formula  symmetry  method  remark  result
MgRhCuSn  F-43m  PBEsol  -  unit cell volume 248.2 Å³; number of formula units Z 4; volume per atom 15.51 Å³
tetragonal Co8Si  I4/mmm  PBEsol  -  unit cell volume 186.4 Å³; number of formula units Z 2
CaMn2  P63/mmc  r2SCAN  -  unit cell volume (12 atoms) 260.2 Å³
BaMg2Se3  Cmc21  PBEsol  -  unit cell volume (Z = 4) 742.3 Å³
rhombohedral ordered GeS0.5Se0.5  R-3m  PET-OMat-S (machine-learned potential)  -  conventional cell volume (hexagonal axes, 12 atoms) 257.2 Å³
tetragonal MgPbO2  P4mm  rev-vdW-DF2  -  unit cell volume (12 atoms) 215.6 Å³
trigonal GaB2N2P  P3m1  MACE-MPA-0 (machine-learned potential)  -  unit cell volume 57.87 Å³; number of formula units Z 1; volume per atom 9.645 Å³
monoclinic BiScN2  C2/m  PBE  -  volume of the unit cell 229.9 Å³; number of atoms in the cell 16
orthorhombic ordered CaSe0.8S0.2  Immm  r2SCAN  -  conventional cell volume 510.4 Å³; number of atoms in the cell 20
orthorhombic Mn3B4  Immm  vdW-DF-cx  -  unit cell volume (14 atoms) 109.6 Å³; volume per atom 7.830 Å³
hexagonal HfSe2  P6_3/mmc  PBE+D3(BJ)  -  unit cell volume 145.6 Å³; number of atoms in the cell 6
La4Pt2CuAg5  Fmm2  r2SCAN  -  unit cell volume (Z = 4) 1139 Å³; volume per atom 23.73 Å³
cubic MgGa3  Pm-3m  mBEEF  -  conventional cell volume (4 atoms) 71.33 Å³
rhombohedral NbAgCo3Ni  R3m  BEEF-vdW  doubtful  unit cell volume (hexagonal axes, 18 atoms) 233.7 Å³
rhombohedral BaCu4As2  R-3m  PBEsol  -  unit-cell volume (hexagonal axes) 363.7 Å³; number of formula units Z 3; volume per atom 17.32 Å³
tetragonal Co4NbNTe4  I4/m  r2SCAN  -  cell volume V (20 atoms) 390.6 Å³
rhombohedral LaRh4O8  R-3m  r2SCAN  -  conventional cell volume (hexagonal axes) 535.1 Å³; number of formula units Z 3; volume per atom 13.72 Å³
GaAl4As5  Imm2  PBEsol  -  unit cell volume 457.7 Å³; number of formula units Z 2
orthorhombic MnO  Pmmn  r2SCAN+U  -  unit cell volume 275.0 Å³; number of atoms in the cell 20
monoclinic Ba2HfNbTe6  P2/m  r2SCAN  -  volume of the conventional unit cell 707.4 Å³; number of atoms in the cell 20; volume per atom 35.37 Å³
trigonal Co2In2Ge  P-3m1  PBEsol  -  volume of the unit cell (5 atoms) 78.29 Å³; volume per atom 15.66 Å³
rhombohedral SrLa2PbO6  R-3  r2SCAN  -  volume of the conventional unit cell (hexagonal axes, Z = 3) 499.6 Å³; volume per atom 16.65 Å³
rhombohedral GaCuS2  R-3m  r2SCAN  -  unit cell volume (hexagonal axes, 12 atoms) 230.7 Å³
monoclinic Cu2ZnSiS2Te2  C2  vdW-DF-C09  -  unit-cell volume (16 atoms) 347.4 Å³
tetragonal SrAu3Si  P4/nmm  r2SCAN  -  volume of the conventional unit cell (10 atoms) 214.3 Å³
trigonal HfZrTiO6  P3m1  LDA  -  cell volume V (Z = 1) 89.56 Å³
tetragonal Cs2TiI2Br4  I4/mmm  r2SCAN  -  unit cell volume 690.6 Å³; number of formula units Z 2
orthorhombic ordered ZrNBr0.5I0.5  Pmm2  r2SCAN+D3(BJ)  -  unit cell volume 137.3 Å³; number of atoms in the cell 6
triclinic NaMn3O6  P1  r2SCAN  -  unit cell volume (Z = 2) 219.6 Å³
Be2Si2SbAs3  C2  PBEsol  -  volume of the conventional unit cell 321.6 Å³; number of formula units Z 2
tetragonal Li4MoO5  I4  r2SCAN+U  -  unit cell volume 177.2 Å³; number of formula units Z 2
tetragonal Y6Ir5  I4/mmm  r2SCAN  -  volume of the conventional unit cell 475.0 Å³; number of formula units Z 2; volume per atom 21.59 Å³